PET-OMat-S (machine-learned potential) run on Ca3Y3Sn2 (Pmmm, #47) finished: unit cell volume (Z = 1) = 239.2 Å³